Calculated properties

| Crystal | Symmetry | Theory | Result |
|---|---|---|---|
| KMnFeF6 | C2/c | PBE+U | cell volume (36 atoms) 604.8 Å³ |
| monoclinic Ag2Hg2GaAsSe6 | Cm, #8 | DFT-r2SCAN | volume of the unit cell 628.6 Å³; number of atoms in the cell 24; volume per atom 26.19 Å³ |
| rhombohedral Mg2TeCl2 | R-3m, #166 | HSE06+D3 | volume of the conventional unit cell (hexagonal axes) 346.8 Å³; number of atoms in the cell 15; volume per atom 23.12 Å³ |
| trigonal Cd2NF | P-3m1, #164 | DFT-r2SCAN | volume of the conventional unit cell (4 atoms) 58.93 Å³ |
| TiPt2Se5Te | Cm | optB88-vdW | unit-cell volume (Z = 2) 436.2 Å³ |
| trigonal Pb5MgSe3Te3 | P3m1, #156 | DFT-PBEsol | volume of the conventional unit cell 351.8 Å³; number of formula units Z 1 |
| monoclinic Rb16Li7AuAl8H48 | C2/m, #12 | r2SCANh | volume of the unit cell (Z = 2) 2355 Å³; volume per atom 14.72 Å³ |
| Ta2MnAl3 | R-3m | DFT-r2SCAN | cell volume V (hexagonal axes, 18 atoms) 274.0 Å³ |
| tetragonal NaGaTe2 | I-42d, #122 | DFT-PBEsol | unit cell volume (16 atoms) 529.2 Å³; volume per atom 33.07 Å³ |
| Fe | I4/mmm | DFT-PBE | unit cell volume 21.58 Å³; number of atoms in the cell 2 |
| rhombohedral In7P2As5 | R3m, #160 | GFN1-xTB (tight binding) | volume of the conventional unit cell (hexagonal axes, 42 atoms) 1159 Å³; volume per atom 27.60 Å³ |
| triclinic FeC3O3S | P-1, #2 | r2SCAN+rVV10 | volume of the conventional unit cell (Z = 4) 509.4 Å³ |
| tetragonal Si3Ge | P-4m2, #115 | GFN1-xTB (tight binding) | cell volume 90.22 Å³; number of formula units Z 1 |
| monoclinic Ta2MoGe2Si4 | C2, #5 | PET-OMat-S (machine-learned potential) | volume of the unit cell (18 atoms) 267.7 Å³ |
| orthorhombic Mn2Co | Cmcm, #63 | DFT-r2SCAN | volume of the unit cell 150.0 Å³; number of formula units Z 4 |
| triclinic Ag4Hg2Ge2TeS3Se4 | P1, #1 | DFT-PBEsol | conventional cell volume 400.6 Å³; number of formula units Z 1 |